Calculated properties

| compound | symmetry | method | unit cell volume (Z = 4) [Å³] |
|---|---|---|---|
| NO2 | P21/c | r2SCAN+rVV10 | 142.0 |
| SnAlAgSe4 | Imma | SevenNet-0 (machine-learned potential) | 693.8 |